{"formula": "Ba3La4O9", "sg": "R3", "xc": "SevenNet-l3i5 (machine-learned potential)", "unit cell volume (hexagonal axes) [Å³]": 966.7, "number of formula units Z": 3, "volume per atom [Å³]": 20.14}
{"formula": "Mg2Zn2Se3Te", "sg": "Cm", "xc": "HSEsol", "unit cell volume [Å³]": 408.5, "number of atoms in the cell": 16}
{"formula": "Cu3Mg2AsO6", "sg": "R-3c", "xc": "DFT (r2SCAN)", "conventional cell volume (hexagonal axes) [Å³]": 789.1, "number of atoms in the cell": 72, "volume per atom [Å³]": 10.96}
{"formula": "chalcopyrite AgFeSe2", "xc": "r2SCAN+rVV10", "unit cell volume [Å³]": 377.6, "number of formula units Z": 4, "volume per atom [Å³]": 23.60}